Calculated properties

Within PBEsol, Hf1 Mn2 O6 Ti1 (R3) is found to have a conventional cell volume (hexagonal axes, 30 atoms) of 334.4 Å³.
Within MACE-MPA-0 (machine-learned potential), Ag1 Li1 O6 Ta2 (R3) is found to have a unit-cell volume (hexagonal axes) of 357.4 Å³ and a number of formula units Z of 3.
N2 O1 Si1 Ti1 (Cc) was studied in SevenNet-0 (machine-learned potential), where its unit cell volume equals 290.0 Å³ and its number of atoms in the cell equals 20.
As1 Bi1 Te4 Tl2 (P2/m) was studied in PBEsol, where its conventional cell volume (Z = 1) equals 253.5 Å³.